compound & space group & method & mean distance from the Sb site to its first shell of neighbours [Å] \\
\hline
AlAs₃NSb₃ & Cm & DFT-PBEsol & 2.683 \\